r²SCAN run on tetragonal FeCo2Al4 in I4/mmm, No. 139 finished: formation energy from the elements = -0.33 eV per atom
r²SCAN run on monoclinic Mg6In5Ga in C2/m, No. 12 finished: formation energy from the elements = -0.10 eV per atom
r²SCAN run on Cd5TeSe4 in P3m1 finished: formation energy from the elements = -0.71 eV per atom
r2SCAN+rVV10 run on orthorhombic Cs2PbMgTe4 in Fddd, No. 70 finished: formation energy from the elements = -0.80 eV per atom
LDA run on monoclinic SrMg2PbTe4 in P2/m, No. 10 (remark: doubtful: it includes the strain energy of another functional's geometry) finished: formation energy from the elements = -0.93 eV per atom
r²SCAN run on HfAg in P21/m finished: formation energy from the elements = 0.10 eV per atom
r²SCAN run on orthorhombic Y6Ni2Te in Immm, No. 71 finished: formation energy from the elements = -0.44 eV per atom
r²SCAN run on Ca3Sc2ZrAs6 in C2/m finished: formation energy from the elements = -1.36 eV per atom
r2SCAN+rVV10 run on tetragonal BaFe2PAs in I4mm, No. 107 finished: formation energy from the elements = -0.60 eV per atom
r²SCAN run on Sc3VRu4 in P4/mmm finished: formation energy from the elements = -0.56 eV per atom
r²SCAN run on rhombohedral Ag3Pd3Sn2 in R3m, No. 160 finished: formation energy from the elements = -0.27 eV per atom
r²SCAN run on orthorhombic Ca3Al2Si2 in Immm, No. 71 finished: formation energy from the elements = -0.50 eV per atom
r²SCAN run on orthorhombic Mg3Ga2 in Immm, No. 71 finished: formation energy from the elements = -0.13 eV per atom
r2SCAN+U+rVV10 run on monoclinic TlMnVCl6 in C2, No. 5 finished: formation energy from the elements = -1.46 eV per atom
LDA run on Hf5Zr3S4 in Cm (remark: doubtful: it includes the strain energy of another functional's geometry) finished: formation energy from the elements = -1.23 eV per atom
r²SCAN run on monoclinic InThMo2N5 in P2_1/m, No. 11 finished: formation energy from the elements = -0.79 eV per atom
r2SCAN+rVV10 run on orthorhombic ErZrSbO5 in Pbcn, No. 60, no spin finished: formation energy from the elements = -3.15 eV per atom
r2SCAN+U run on cubic chromium(III) oxide (Cr2O3) in Ia-3, No. 206 finished: formation energy from the elements = -2.31 eV per atom [experimental value: Cr2O3 (R-3c): formation enthalpy -1140 kJ/mol, or -2.363 eV/atom]
r²SCAN run on triclinic Ir4Bi3SbP4 in P1, No. 1 finished: formation energy from the elements = -0.48 eV per atom
r²SCAN run on rhombohedral thallium bismuth sulfide (TlBiS2) in R-3m, No. 166 finished: formation energy from the elements = -0.50 eV per atom
LDA run on orthorhombic InGaSe2 in Pmma, No. 51 (remark: doubtful: it includes the strain energy of another functional's geometry) finished: formation energy from the elements = -0.49 eV per atom
MACE-MPA-0 (machine-learned potential) run on tetragonal UPd2Sn2 in I4/mmm, No. 139 (remark: doubtful: it relaxed to a cell whose proportions differ from the given one's by over 8%) finished: formation energy from the elements = -0.30 eV per atom
r²SCAN run on monoclinic Sr8AuIn2 in C2/m, No. 12 finished: formation energy from the elements = -0.38 eV per atom
r²SCAN run on HfTi2Pt4Sb4 in I-42m finished: formation energy from the elements = -0.90 eV per atom
r²SCAN run on hexagonal BaCuGa in P6_3/mmc, No. 194 finished: formation energy from the elements = -0.23 eV per atom
rev-vdW-DF2 run on AgCuAl2S4 in I-42m finished: formation energy from the elements = -0.82 eV per atom
LDA run on BiMoN2 in R-3m (remark: doubtful: it includes the strain energy of another functional's geometry) finished: formation energy from the elements = -0.19 eV per atom
PET-OMat-S (machine-learned potential) run on MoMn3B4 in Pm finished: formation energy from the elements = -0.48 eV per atom
PET-OMat-S (machine-learned potential) run on tetragonal Mg4ZnSe5 in I-4m2, No. 119 finished: formation energy from the elements = -1.14 eV per atom
r²SCAN run on tetragonal Ta2RuNiSn2 in I-42d, No. 122 finished: formation energy from the elements = -0.28 eV per atom
r²SCAN run on In9Sn2Bi in P4/mmm finished: formation energy from the elements = 0.06 eV per atom
MS-B86bl run on hexagonal CePd2Zn3 in P6/mmm, No. 191 (remark: doubtful: it includes the strain energy of another functional's geometry) finished: formation energy from the elements = -0.57 eV per atom